DFT results

C2 Ce1 Co1(010) in Cc (7.8 Å film) was studied in HSE06, where its density of states within about 0.2 eV of the Fermi level equals 0.410 states/eV per atom.